Calculated properties

[r²SCAN] AgTe2O6 (P-31m): O 2p PDOS per atom integrated over occupied states = 4.8, occupied O 2p band center relative to the Fermi level = -5.38 eV